First-principles data

r²SCAN predicts that monoclinic Na3Bi2InS6 (C2/m) has an energy above hull of 10 meV/atom, a cohesive energy of 3.27 eV/atom, a density of 4.78 g/cm³ and a formation energy with spin-orbit coupling of -0.884 eV/atom.
r²SCAN gives BaGaGeH (P3m1) an energy above hull of 0.0 meV/atom, a cohesive energy of 3.39 eV/atom and a density of 5.48 g/cm³.